Simulation summary

With PET-OMat-S (machine-learned potential), we obtain for cubic ZrPd₅ (F4̄3m) a volume of the conventional unit cell (Z = 4) of 398.7 Å³.

Calculations on NiAs-type NiSe with PET-OMat-S (machine-learned potential) yield a cell volume V of 61.57 Å³ and a number of formula units Z of 2.